First-principles data

Task: estimate the r2SCAN+U result for Ni2Ge3O8 [C2/m].
Answer: formation energy -1.66 eV per atom

Task: estimate the r2SCAN meta-GGA result for CdMgSe2 [Cm].
Answer: formation energy -1.11 eV per atom

Task: estimate the r2SCAN+rVV10 result for SbSe3 [I4/mmm].
Answer: formation energy 0.00 eV per atom

Q: What does r2SCAN+U give for CaCdMn11Al7Si11O44(AsO4) [P1]?
A: The formation energy is -2.81 eV per atom.

Task: estimate the r2SCAN meta-GGA result for WO3 [P6].
Answer: formation energy -2.30 eV per atom
Experiment gives WO3 (P21/c) a formation enthalpy of -2.1839 eV/atom (298 K, yellow form).

Task: estimate the HSE06 hybrid DFT result for Ti3Ag3Ir2 [R-3m] (remark: doubtful: it includes the strain energy of another functional's geometry).
Answer: formation energy -0.04 eV per atom

Q: What does r2SCAN meta-GGA give for Sn8AuAgIr2 [I4/mmm]?
A: The formation energy is -0.11 eV per atom.

Q: What does r2SCAN meta-GGA give for IrFe4 [R-3m]?
A: The formation energy is -0.13 eV per atom.